r2SCAN+D3(BJ) run on BaIn₂O₄ (space group I4/mmm) finished: volume of the unit cell (Z = 2) = 206.0 Å³, volume per atom = 14.71 Å³